DFT results

| formula | space group | case | theory | calculated band gap [eV] | experimental value |
|---|---|---|---|---|---|
| lithium scandate (LiScO2) | I41/amd | - | GW (G0W0 from r2SCAN) | 6.78 | - |
| wurtzite CdSe | P63mc | - | r2SCAN+rVV10 | 1.09 | band gap 1.7 eV (300 K) |
| Al2 B1 P4 Sc1 | Imm2 | using the GaAl2BP4 cell parameters | GGA-PBEsol | 0.00 | - |
| C17H18N2OS | P-1 | - | HSE | 3.83 | - |